DFT results

## SrZnSn (space group P6₃/mmc)
DFT (r2SCAN) results
shear modulus: 30.9 GPa
Young's modulus: 74.9 GPa
Poisson ratio: 0.21
density: 5.29 g/cm³
hydrostatic bulk modulus: 41.4 GPa
universal anisotropy index: 0.51

## LaY3O6 (space group C2)
DFT (r2SCAN) results
shear modulus: 57.2 GPa
Young's modulus: 151 GPa
Poisson ratio: 0.32
density: 5.28 g/cm³
hydrostatic bulk modulus: 139 GPa
universal anisotropy index: 0.11

## RhCu2Al3 (space group P-3m1)
DFT (r2SCAN) results
shear modulus: 72.9 GPa
Young's modulus: 190 GPa
Poisson ratio: 0.30
density: 6.60 g/cm³
hydrostatic bulk modulus: 161 GPa
universal anisotropy index: 1.5

## CaCu₂S₂ (space group P3̄m1)
DFT (r2SCAN) results
shear modulus: 37.8 GPa
Young's modulus: 98.5 GPa
Poisson ratio: 0.30
density: 4.49 g/cm³
hydrostatic bulk modulus: 83.4 GPa
universal anisotropy index: 0.74